DFT results

Q: What does r2SCAN give for In4AlSb5 in Cm, No. 8?
A: The volume of the conventional unit cell is 679.3 Å³ and the number of formula units Z is 2.

Task: estimate the PBE result for In3GaN4 in Pm, No. 6.
Answer: conventional cell volume 119.6 Å³ and number of atoms in the cell 8

Q: What does PBEsol give for TaZr2MoB8 in Pmmm, No. 47?
A: The unit-cell volume (12 atoms) is 113.0 Å³.

Q: What does HSE06 give for cadmium metastannate in P21/m, No. 11?
A: The unit-cell volume (10 atoms) is 150.9 Å³.

Task: estimate the r2SCAN result for GdPd in Cmcm, No. 63.
Answer: cell volume (8 atoms) 182.8 Å³

Task: estimate the PBEsol result for Pd2In2Sn in P-3m1, No. 164.
Answer: unit-cell volume (5 atoms) 99.58 Å³

Q: What does r2SCAN give for B2 YbRu?
A: The unit-cell volume is 36.96 Å³ and the number of atoms in the cell is 2.

Q: What does r2SCAN give for Nd2Ni2Ga in Immm, No. 71?
A: The conventional cell volume is 196.2 Å³ and the number of formula units Z is 2.

Task: estimate the r2SCAN result for GdNiSb2 in P4/nmm, No. 129.
Answer: cell volume 180.8 Å³, number of formula units Z 2 and volume per atom 22.60 Å³

Q: What does PBE+D3(BJ) give for NbSSe in P-6m2?
A: The unit cell volume is 119.3 Å³, the number of atoms in the cell is 6 and the volume per atom is 19.88 Å³.

Q: What does r²SCAN+SOC give for BaLaRh2Ge2 in P4mm, No. 99?
A: The cell volume is 146.0 Å³, the number of formula units Z is 1 and the volume per atom is 24.34 Å³.

Task: estimate the HSE06 result for Zr3Au2In in P4/mmm, No. 123.
Answer: unit cell volume (Z = 1) 121.7 Å³

Q: What does r2SCAN give for Cs2Mg5Pb3 in I4/mmm, No. 139?
A: The unit cell volume (Z = 2) is 654.2 Å³.

Task: estimate the PBE result for K3BiNb2O9 in P4mm, No. 99.
Answer: cell volume V 207.5 Å³ and number of atoms in the cell 15

Task: estimate the PET-OMat-S (machine-learned potential) result for Sb2RuAlO6 in C2/m, No. 12.
Answer: volume of the unit cell 243.2 Å³ and number of atoms in the cell 20

Task: estimate the r²SCAN+rVV10 result for HfZrSn2O8 in Pmmm, No. 47.
Answer: volume of the unit cell 148.1 Å³ and number of formula units Z 1

Q: What does r²SCAN+rVV10 give for SrPt3O6 in Cmmm?
A: The unit-cell volume is 244.8 Å³ and the number of atoms in the cell is 20.

Task: estimate the PBE result for WSiC2 in P3m1, No. 156.
Answer: unit-cell volume (4 atoms) 47.49 Å³ and volume per atom 11.87 Å³

Q: What does r²SCAN+D3(BJ)-ATM give for lithium hexafluorotitanate in P-31m, No. 162?
A: The volume of the conventional unit cell is 89.44 Å³ and the number of formula units Z is 1.

Q: What does r²SCAN+rVV10 give for bismuth tellurium chloride in P63mc, No. 186?
A: The unit cell volume is 198.2 Å³ and the number of atoms in the cell is 6.

Task: estimate the PBEsol result for β-quartz germanium(IV) oxide.
Answer: cell volume V (9 atoms) 148.0 Å³

Q: What does PET-OMAD-S (machine-learned potential) give for SnGeTeSe in P1, No. 1?
A: The volume of the unit cell is 217.6 Å³ and the number of formula units Z is 2.

Q: What does r²SCAN+rVV10 give for In4N2AsSb in Pmm2, No. 25?
A: The unit cell volume (Z = 1) is 179.0 Å³ and the volume per atom is 22.38 Å³.

Q: What does r2SCAN give for Cu6InAl in Pmm2, No. 25?
A: The volume of the conventional unit cell is 103.6 Å³ and the number of formula units Z is 1.